Calculated properties

According to DFT (r2SCAN), Ca6Ag2Au (space group Immm) has a mean Bader effective charge Q_B of Ca of 1.09 e, a mean Bader effective charge Q_B of Ag of -1.97 e and a mean Bader effective charge Q_B of Au of -2.57 e.
At the r2SCAN+U level, CsFeInF6 (space group C2) shows a mean Bader effective charge Q_B of Cs of 0.95 e, a mean Bader effective charge Q_B of Fe of 1.60 e, a mean Bader effective charge Q_B of In of 2.18 e and a mean Bader effective charge Q_B of F of -0.79 e.
At the DFT (r2SCAN) level, Ir2MnAl (space group P4/mmm) shows a mean Bader effective charge Q_B of Ir of -1.60 e, a mean Bader effective charge Q_B of Mn of 0.96 e and a mean Bader effective charge Q_B of Al of 2.23 e.
According to DFT (r2SCAN), CoNi6Rh2 (space group C2/m) has a mean Bader effective charge Q_B of Co of 0.23 e, a mean Bader effective charge Q_B of Ni of 0.04 e and a mean Bader effective charge Q_B of Rh of -0.22 e.
According to r2SCAN+rVV10, C22H22Cl2S2 (space group P-1) has a mean Bader effective charge Q_B of C of -0.02 e, a mean Bader effective charge Q_B of H of 0.02 e, a mean Bader effective charge Q_B of S of 0.26 e and a mean Bader effective charge Q_B of Cl of -0.26 e.
According to DFT (r2SCAN), Sr3Nb4O12 (space group Im-3) has a mean Bader effective charge Q_B of Sr of 1.64 e, a mean Bader effective charge Q_B of Nb of 2.70 e and a mean Bader effective charge Q_B of O of -1.31 e.
According to r2SCAN+rVV10, Na2U3Po6 (space group C2/m) has a mean Bader effective charge Q_B of Na of 0.84 e, a mean Bader effective charge Q_B of U of 1.63 e and a mean Bader effective charge Q_B of Po of -1.09 e.
At the DFT (r2SCAN) level, ScZr2Co3 (space group P-3m1) shows a mean Bader effective charge Q_B of Sc of 1.47 e, a mean Bader effective charge Q_B of Zr of 1.35 e and a mean Bader effective charge Q_B of Co of -1.39 e.